Computed values

1. AuSb3 (space group Cmmm): r2SCAN+rVV10 colour CIELAB (L*) 96, colour CIELAB (a*) 0.00, colour CIELAB (b*) 1, colour CIELAB (C*) 1
2. CaVSi2O6 (space group C2/c): r2SCAN+U largest spin moment within a sphere 2.23 μB
3. Co2Ni2Ga (space group R-3m): r²SCAN shear modulus 66.4 GPa, Young's modulus 178 GPa, Poisson ratio 0.34, density 8.93 g/cm³, hydrostatic bulk modulus 187 GPa, universal anisotropy index 6.3
4. LaRu2Al3 (space group Cmcm): r²SCAN interband ε2 (3 eV) 8.3, interband ε2 (5 eV) 7.5
5. Mg3Mn2Ti5N10 (space group P2_1/m): r²SCAN formation energy -1.4 eV/atom
6. (11-20) Li2SrSe2 surface (space group P-3m1), 8.6 Å film: GGA-PBEsol surface energy 0.6 J/m2
7. La7Mo7O30 (space group R-3), at 600 K: r2SCAN+U lattice thermal conductivity 1.4 W/(m K), isotopically pure lattice thermal conductivity 1.4 W/(m K), lattice thermal conductivity in 100 nm grains 1.3 W/(m K), lattice thermal diffusivity 0.48 mm²/s, isochoric heat capacity 2.91 MJ/(m³ K), heat capacity weighted anharmonic linewidth percent of frequency 5.5
8. La2ZnIn8 (space group P4/mmm): r²SCAN bulk modulus 54 GPa